First-principles data

marcasite-type OsP2 (Pnnm) by DFT-PBE => unit-cell volume (Z = 2) 89.73 Å³, volume per atom 14.96 Å³
BaNi2Ge2 (I4/mmm) by DFT-PBE => unit-cell volume 205.8 Å³, number of atoms in the cell 10
MgSc2Se4 (R-3m) by r2SCAN+D3(BJ) => unit-cell volume (hexagonal axes, Z = 3) 571.9 Å³
ReAlSi (Cmcm) by DFT-r2SCAN => unit-cell volume 161.0 Å³, number of atoms in the cell 12, volume per atom 13.42 Å³
Ru3Ga2B2 (Cmmm) by PET-MAD-S 1.6 (machine-learned potential) => unit-cell volume 158.5 Å³, number of atoms in the cell 14, volume per atom 11.32 Å³
HfW2TiO8 (Imm2) by DFT-r2SCAN => unit-cell volume (24 atoms) 273.0 Å³
BaSiF6 (R-3) by vdW-DF3-opt1 => unit-cell volume (hexagonal axes) 319.8 Å³, number of formula units Z 3
TaPtSi2 (Pmn21) by PET-MAD-S 1.6 (machine-learned potential) => unit-cell volume 126.7 Å³, number of formula units Z 2, volume per atom 15.84 Å³
Al4SiC4 (Pnnm) by DFT-r2SCAN => unit-cell volume (36 atoms) 401.0 Å³
WMoIrCo2Cu3 (Pm) by DFT-PBEsol => unit-cell volume (Z = 1) 99.61 Å³
TaSi2 (Fddd) by DFT-r2SCAN => unit-cell volume 349.3 Å³, number of atoms in the cell 24
V3Pd2H3 (I4/mmm) by DFT-r2SCAN => unit-cell volume 151.8 Å³, number of atoms in the cell 16
MgHAsO4 (Pm) by DFT-r2SCAN => unit-cell volume (Z = 1) 60.34 Å³
RuZn2 (P4/mmm) by DFT-PBEsol => unit-cell volume 49.95 Å³, number of formula units Z 1
Zr8Rh (I4/mmm) by DFT-r2SCAN => unit-cell volume (18 atoms) 388.9 Å³
Hf2Ti2Te5SSe2 (P1) by rev-vdW-DF2 => unit-cell volume 318.1 Å³, number of formula units Z 1, volume per atom 26.51 Å³
BeGePSb (Cc) by DFT-PBEsol => unit-cell volume (Z = 4) 331.5 Å³
Zr2SiGe (P21/m) by DFT-PBE => unit-cell volume 146.5 Å³, number of atoms in the cell 8, volume per atom 18.31 Å³
CaGe (P21/c) by DFT-r2SCAN => unit-cell volume 392.6 Å³, number of formula units Z 8
W3Nb (Cmcm) by DFT-PBEsol => unit-cell volume (Z = 4) 257.0 Å³, volume per atom 16.06 Å³
Pm4Bi2O9 (C2/m) by DFT-r2SCAN => unit-cell volume (30 atoms) 503.1 Å³
GaB2As3 (P3m1) by PET-MAD-S 1.6 (machine-learned potential) => unit-cell volume (6 atoms) 98.64 Å³, volume per atom 16.44 Å³
PbSbF5 (Pbcm) by DFT-r2SCAN => unit-cell volume 452.8 Å³, number of atoms in the cell 28
one-dimensional long-period superstructure PdCu3 (P4/mmm) by DFT-PBE => unit-cell volume 360.9 Å³, number of atoms in the cell 28
NbCoC2 (P4/mmm) by MS-B86bl => unit-cell volume (Z = 1) 39.86 Å³, volume per atom 9.965 Å³
Mn2CrO4 (C2/c) by DFT-PBEsol => unit-cell volume (Z = 4) 293.8 Å³
KZnSb (P63/mmc) by DFT (LDA) => unit-cell volume 172.7 Å³, number of formula units Z 2
FeNi2ZnN (P4/mmm) by OFR2 => unit-cell volume 52.20 Å³, number of atoms in the cell 5, volume per atom 10.44 Å³
HgNO3 (C2/m) by r2SCAN+rVV10 => unit-cell volume 303.2 Å³, number of formula units Z 4
Na3Tl3CrBr8 (C2/m) by r2SCAN+U+rVV10 => unit-cell volume (30 atoms) 941.1 Å³
La2YFeRu2Si6 (C2) by DFT-r2SCAN => unit-cell volume (24 atoms) 441.4 Å³, volume per atom 18.39 Å³
ZrLi (Pm-3m) by DFT-PBEsol => unit-cell volume 36.63 Å³, number of atoms in the cell 2